zinc-blende ZnS | BLYP | cell volume: 170.4 Å³ | number of atoms in the cell: 8
ZrVO4 (P2/c) | HSE06 | cell volume: 123.5 Å³ | number of formula units Z: 2 | volume per atom: 10.29 Å³
Na2MgMnF6 (Pna21) | r²SCAN+U | cell volume (40 atoms): 474.8 Å³
LiYVO4 (Pnma) | r²SCAN+U | cell volume: 358.4 Å³ | number of atoms in the cell: 28
cubic TiH2 | PBE | cell volume (12 atoms): 85.99 Å³
Ba4TiO6 (I4/mmm) | r2SCAN | cell volume: 385.9 Å³ | number of formula units Z: 2
Y3PS2 (P-3m1) | PET-OMat-S (machine-learned potential) | cell volume: 130.1 Å³ | number of atoms in the cell: 6 | volume per atom: 21.69 Å³
14H-SiC | r2SCAN | cell volume: 289.2 Å³ | number of formula units Z: 14 | volume per atom: 10.33 Å³
Ca2Zr3O8 (P-1) | r2SCAN | cell volume: 181.2 Å³ | number of formula units Z: 1
AuCu2Al (P4/mmm) | EAM (force field) | cell volume (4 atoms): 58.15 Å³
SrHgGeSe4 (Ama2) | PET-OMAD-S+D3(BJ) (machine-learned potential) | cell volume: 721.2 Å³ | number of formula units Z: 4 | volume per atom: 25.76 Å³
TlBrCl (Fmm2) | r²SCAN+rVV10 | cell volume (Z = 8): 832.1 Å³
Li2HgSn (F-43m) | PET-MAD-S 1.6 (machine-learned potential) | cell volume: 311.3 Å³ | number of atoms in the cell: 16
Co2HfGe2 (I4/mmm) | PBEsol | cell volume (10 atoms): 140.2 Å³
Cd6SnSSe6 (R3m) | r2SCAN | cell volume (hexagonal axes, Z = 3): 970.9 Å³ | volume per atom: 23.12 Å³
Li2HgSiS2Se2 (Fmm2) | PBEsol | cell volume (32 atoms): 700.3 Å³